Calculated properties

- Sr2FeAlO6 (space group Fm-3m): r²SCAN+U magnetic moment per formula unit 0.00 μB
- hexagonal U2Fe3Sn (space group P6_3/mmc, no. 194): PBEsol (remark: doubtful; another spin order may be lower) net magnetic moment 1.95 μB/formula unit
- cubic CaCu (space group Pm-3m, no. 221): r²SCAN total magnetic moment 0.00 μB/formula unit
- trigonal BaCoTeO6 (space group P312, no. 149): HSE06 (remark: the magnetic order is undecided) total spin moment 0.00 μB/formula unit
- triclinic Ac2Zr3O9 (space group P-1, no. 2): r²SCAN net moment 0.00 μB/formula unit
- rhombohedral thallium bismuth sulfide (space group R-3m, no. 166): r²SCAN+rVV10 magnetic moment 0.00 μB per formula unit
- orthorhombic Rb3Al3TiO8 (space group Pnma, no. 62): r²SCAN+rVV10 net moment 0.00 μB/formula unit
- monoclinic NaMnF4 (space group P2_1/c, no. 14): r²SCAN (remark: the magnetic order is undecided) magnetic moment 4.00 μB/formula unit
- Tl2Cu2SiTe4 (space group Ibam): r²SCAN+rVV10 total magnetic moment per formula unit 0.00 μB
- orthorhombic NiPt3O6 (space group Cmmm, no. 65): r²SCAN+U+rVV10 net moment 0.00 μB/formula unit
- trigonal CaMnZnF6 (space group P-31c, no. 163): PBE+U (remark: other calculations of this phase find no net moment) magnetic moment per formula unit 5.00 μB
- rhombohedral Mn6Fe7 (space group R-3m, no. 166): r²SCAN magnetic moment per formula unit 0.00 μB
- orthorhombic sulphur dichloride (space group Aea2, no. 41): r²SCAN+rVV10 magnetic moment per formula unit 0.00 μB
- tetragonal Eu4PdGe12 (space group I4/mmm, no. 139): PBE+U net magnetic moment 0.00 μB per formula unit
- Mn2O3 (space group R-3): r²SCAN+U net magnetic moment 0.00 μB per formula unit
- rhombohedral FrCrSe2 (space group R-3m, no. 166): TASK (remark: another spin order may be lower) magnetic moment 3.0 μB/formula unit